Simulation summary

According to DFT (LDA), nickel (Ni) [I4/mmm] has a unit cell volume of 19.84 Å³, a number of atoms in the cell of 2 and a volume per atom of 9.922 Å³.
According to DFT-PBE, silicon diselenide (SiSe2) [P6_222] has a volume of the unit cell of 294.0 Å³ and a number of atoms in the cell of 9.
According to DFT-PBEsol, MnFe3Ni [I4mm] has a volume of the unit cell of 108.4 Å³, a number of atoms in the cell of 10 and a volume per atom of 10.84 Å³.
At the DFT-PBEsol level, Cd3N2 [C2/m] shows a cell volume (Z = 6) of 445.5 Å³.
According to r2SCAN+D4, Mg6Al2N [Fm-3m] has a unit cell volume of 645.2 Å³ and a number of formula units Z of 4.
At the r2SCAN+rVV10 level, 2H-tungsten disulphide shows a unit-cell volume (Z = 2) of 108.6 Å³.
At the SevenNet-l3i5 (machine-learned potential) level, MnCo4Cd2In [Pmmm] (remark: doubtful: it relaxed to a cell whose proportions differ from the given one's by over 8%) shows a unit cell volume of 117.4 Å³, a number of atoms in the cell of 8 and a volume per atom of 14.68 Å³.
According to PET-OMAD-S (machine-learned potential), ordered Ge0.75Si0.25 [P3m1] has a unit cell volume (8 atoms) of 175.7 Å³.
According to MACE-MPA-0 (machine-learned potential), BeAg2SnTe3S [P1] has a unit cell volume of 226.1 Å³ and a number of formula units Z of 1.
According to DFT (r2SCAN), thallium metaborate (TlBO2) [P-1] has a unit cell volume of 406.3 Å³ and a number of formula units Z of 6.
According to hybrid DFT (HSE06), TaTi2SiC4 [P3m1] has a volume of the conventional unit cell of 100.3 Å³ and a number of atoms in the cell of 8.
At the DFT (r2SCAN) level, Ba5Rh2Au2 [Cmce] shows a cell volume (36 atoms) of 1182 Å³.